DFT results

When gamma0-Li2MgSiO4 is calculated with DFT (r2SCAN), the volume of the unit cell is 333.4 Å³ and the number of formula units Z is 4.
We ran DFT (PBE) on Fe3CoPd3Ni5 in Pmm2 and found that its unit cell volume is 148.6 Å³ and its number of atoms in the cell is 12.